Computed values

We ran optB88-vdW on KGeO$_{6}$I (P312) and found that its lowest ω$_{opt}$(Γ) (< 0 if imaginary) is 124.3 1/cm. When Sc$_{4}$Co$_{2}$Pd (R$\bar{3}$m) is calculated with r2SCAN, the logarithmic derivative of the magnetic moment with respect to volume is 5.36 and the bulk modulus (K) is 82.7 GPa. When ZnGa2GeO6 (R3) (temperature: 300, bands: hse06, carriers: electrons, doping: 19) is calculated with AMSET (r2SCAN's bands fitted to HSE06's, with spin-orbit coupling), the n-type carrier mobility at room temperature computed with AMSET is 276 cm² V⁻¹ s⁻¹, the electron mobility μ$_{e}$ at room temperature along the second-highest-mobility axis (AMSET) is 279 cm² V⁻¹ s⁻¹, the fraction of electron scattering due to polar phonons in the pure crystal at room temperature is 90 %, the intrinsic electron–polar-phonon scattering rate at room temperature is 21.6 per ps, the AMSET carrier mobility at an n-type doping level of 10¹⁹ cm⁻³ and T = 300 K is 189 cm² V⁻¹ s⁻¹ and the electron conductivity σ$_{n}$ at room temperature (10¹⁹ electrons/cm³, AMSET) is 302 S/cm. When Cd$_{2}$SnGeP$_{4}$ (I$\bar{4}$) is calculated with r2SCAN, the square root of the per-axis mean-square displacement (MSD) of Cd at 0 K is 0.045 angstrom, the square root of the per-axis mean-square displacement (MSD) of Sn at 0 K is 0.038 angstrom, the square root of the per-axis mean-square displacement (MSD) of Ge at 0 K is 0.041 angstrom and the square root of the per-axis mean-square displacement (MSD) of P at 0 K is 0.049 angstrom.